Within r2SCAN+DMFT at 600 K with a fixed double counting, Ge$_3$Mn$_5$ (P6$_3$/mcm) is found to have a magnetic-ion contribution to the states at the poorer edge of the DMFT gap (0 if there is no gap or a wide band sets it) of 0.00 %.
AgMg$_2$Zn (Pmmm) was studied in r2SCAN, where its highest Zn NQR frequency equals 0.302 MHz.
F$_4$Ge (I$\bar{4}$3m) (at a pressure of 4 GPa) was studied in r2SCAN+D3(BJ) (remark: doubtful: two programs disagree under rVV10), where its lowest zone-center optical phonon frequency (negative if imaginary) equals 162.0 cm-1.
Within r2SCAN + spin-orbit coupling, electrons in Ba3Mo2O9 (R-3c) (remark: The electrons are so heavy that they may hop rather than move in bands, which the calculation assumes) is found to have a 300 K Seebeck coefficient when doped to 1e+18 carriers per cubic centimeter of -726 μV/K, a 300 K Seebeck coefficient when doped to 1e+19 carriers per cubic centimeter of -528 μV/K, a 300 K Seebeck coefficient when doped to 1e+20 carriers per cubic centimeter of -328 μV/K and a 300 K Seebeck coefficient when doped to 1e+21 carriers per cubic centimeter of -122 μV/K.